Calculated properties

Task: estimate the DFT (PBEsol) result for monoclinic InGaO3 (C2/m).
Answer: formation energy -1.78 eV/atom

Task: estimate the r2SCAN meta-GGA result for C14 Laves phase KAu2 (P63/mmc).
Answer: formation energy -0.34 eV/atom

Q: What does r²SCAN+rVV10 give for Li₅Hg₂Bi₅ (#123)?
A: The formation energy is -0.33 eV/atom.

Task: estimate the r2SCAN meta-GGA result for Ca₂Pd₂Ag (#71).
Answer: formation energy -0.61 eV/atom